Cd2MgO4Zn (Imma, no. 74) | DFT (r2SCAN) | total magnetic moment per formula unit 0.00 Bohr magnetons
CrF8Lu2 (Cmmm, no. 65) | r2SCAN+U | total magnetic moment per formula unit 0.00 Bohr magnetons